Calculations on α-PbO2-type tin(IV) oxide (space group Pbcn) ([001] axis strained uniaxially by +1.2%) with DFT (PBEsol) yield a median optical excitation energy of 8.065 eV, a strain energy per atom of 1.067 meV/atom and a uniaxial normal stress (compression negative) of 2.574 GPa.

With mTASK, we obtain for Si3GeC6 (space group Cm) (+2.4% uniaxial strain along [100]) a median optical excitation energy of 8.145 eV.

With DFT (PBEsol), we obtain for ordered Cu₂Zn₀.₅Cd₀.₅GeS₂Te₂ (space group P1) a median optical excitation energy of 2.621 eV and a formation energy referenced to the C2 phases of Cu₂CdGeS₂Te₂ and Cu₂ZnGeS₂Te₂ of 3.184 meV/atom.

Calculations on Zn₆STe₅ (space group P3m1) with DFT (PBEsol) yield a median optical excitation energy of 4.364 eV.

With DFT (PBEsol), we obtain for Ca₂AuO₂I (space group R3̄m) a median optical excitation energy of 6.288 eV.

With Hartree-Fock, we obtain for beta-MoSi2 (space group P6222) (-1% uniaxial strain along [11-20]) a median optical excitation energy of 9.857 eV.

Calculations on ordered In₀.₈Ga₀.₂P₀.₆As₀.₄ (space group Imm2) with TASK yield a median optical excitation energy of 4.954 eV.